[LDA] Pt2CuAl3 (P-3m1): unit cell volume (Z = 1) = 81.72 Å³, volume per atom = 13.62 Å³